According to r2SCAN+rVV10, Zr3NbS8 (R-3m) has a volume of the unit cell (hexagonal axes, 36 atoms) of 803.1 Å³. At the LDA level, SrCdIn2Ge (I4mm, #107) shows a volume of the unit cell of 249.0 Å³, a number of atoms in the cell of 10 and a volume per atom of 24.90 Å³. According to r2SCAN, ZnGeF6 (Fm-3m) has a volume of the unit cell of 440.6 Å³ and a number of formula units Z of 4. According to PBE+U, Eu6Si5C2 (Pmmn) has a volume of the unit cell of 638.6 Å³ and a number of atoms in the cell of 26. According to LAK, In5GaP5As (P3m1, #156) has a volume of the unit cell of 315.3 Å³ and a number of atoms in the cell of 12. According to r2SCAN, BaCoSn3 (I4mm, #107) has a volume of the unit cell (10 atoms) of 254.4 Å³ and a volume per atom of 25.44 Å³. According to r2SCAN+U, LiMn3O4 (Cmmm, #65) has a volume of the unit cell of 161.3 Å³ and a number of atoms in the cell of 16. At the r2SCAN level, C15 ZrMo2 shows a volume of the unit cell (24 atoms) of 438.5 Å³. According to MACE-MPA-0 (machine-learned potential), HgBe3S3Te (P3m1, #156) has a volume of the unit cell of 154.9 Å³ and a number of formula units Z of 1. According to r2SCAN, FeGeOSe (P2_12_12_1, #19) has a volume of the unit cell of 285.3 Å³ and a number of formula units Z of 4. According to r2SCAN+rVV10, SnO (P-43n, #218) has a volume of the unit cell of 1208 Å³, a number of formula units Z of 32 and a volume per atom of 18.87 Å³. At the optB88-vdW level, MoAlGe (P3_212, #153) shows a volume of the unit cell (9 atoms) of 137.2 Å³ and a volume per atom of 15.24 Å³. At the PET-MAD-S 1.6 (machine-learned potential) level, B2Al5P2As5 (R3m) shows a volume of the unit cell (hexagonal axes) of 824.6 Å³ and a number of atoms in the cell of 42. According to PBEsol, Sn2HfGeP4 (Cm, #8) has a volume of the unit cell (Z = 2) of 405.9 Å³. At the HSE06 level, orthorhombic Ti3Sn shows a volume of the unit cell (16 atoms) of 281.6 Å³. According to GAM, ScMnFe2Co2 (Imm2, #44) has a volume of the unit cell (12 atoms) of 167.9 Å³ and a volume per atom of 13.99 Å³.